[r2SCAN meta-GGA] AgAsO5Zr in C2/c, (11-1) surface, Ag-terminated, with O beneath, from the bulk band edges: surface IP = 7.11 eV
[r2SCAN meta-GGA] Sr10TiRu4O20 in I4/mmm: volume per atom = 13.7 Å3/atom